CoGa$_4$Al in I4/mcm by the RPA on formation and cohesion (on r2SCAN's orbitals) -> cohesive energy in the random-phase approximation 3.24 eV atom⁻¹